Computed values

| crystal | space group | system | theory | remark | result |
|---|---|---|---|---|---|
| YMgAg4Al2 | R-3m | - | DFT-r2SCAN | - | volume 18.6 Å³ per atom |
| MoO$_3$(100)/Si(100) heterostructure, lattice match 2 | - | - | r2SCAN+rVV10 with HSE06 band edges | - | valence offset (film less substrate) -2.41 eV; conduction offset (film less substrate) -0.327 eV |
| RhGeTe$_3$ | R$\bar{3}$ | F-on-Te substitution, in the growth that favours it most | r2SCAN+rVV10 with HSE06 band edges | further charges may be stable | formation energy with Fermi level in mid gap 2.05 eV |
| Ba$_2$Ag$_6$InAl | C2/m | - | DFT-r2SCAN | - | elastic constant (C46) -5.4 GPa |
| Li$_2$Mg$_3$TiO$_6$ | C2/m | - | DFT-r2SCAN | - | electron density of states mass 2.5 m_e; effective density of conduction states at 300 K 1e+20 per cm³; distance to the next conduction band 0.24 eV; hole mass 1.7 m_e; hole density of states mass 2.3 m_e; effective density of valence states at 300 K 8.7e+19 per cm³ |
| In$_2$Ga$_2$SSe$_3$ | Pm | -2% biaxial strain in the (001) plane | rVV10 | - | computed smallest direct gap 0.547 eV |
| ScZr$_4$N$_5$(110) | I4/m | 15.2 Å film | DFT-HSE06 | - | computed band gap 0.00 eV |
| HfVGa | I4/mmm | - | DFT-r2SCAN | - | shear modulus 74.7 GPa; Young's modulus 188 GPa; Poisson ratio 0.26; density 9.70 g/cm³; hydrostatic bulk modulus 130 GPa; universal anisotropy index 2.5 |
| ZrTiO$_4$ | P2/c | native Ti interstitial | r2SCAN with HSE06 band edges | further charges may be stable | zero phonon line (hole capture at charge +3) 3.21 eV; relaxation energy (hole capture at charge +3) 0.78 eV; mean phonon energy (hole capture at charge +3) 74 meV; lower bound on the Huang Rhys factor (hole capture at charge +3) 10.6; classical barrier to nonradiative capture (hole capture at charge +3) 1.90 eV; emission peak if radiative (hole capture at charge +3) 2.43 eV |
| Na$_2$InBiBr$_6$ | R3 | - | MACE-MPA-0 (machine-learned potential) | without LO-TO splitting | highest zone-center phonon 151 cm⁻¹ |
| Ca$_3$Ag$_3$Al$_8$ | Immm | - | DFT-r2SCAN | - | colour CIELAB (L*) 82; colour CIELAB (a*) 0.00; colour CIELAB (b*) -1; colour CIELAB (C*) 1 |
| NaSr$_3$PdO$_6$ | R$\bar{3}$c | - | DFT-r2SCAN | - | rms displacement at 298 K (O, c) 0.081 Å; rms displacement at 298 K (O, perpendicular to c) 0.086 Å |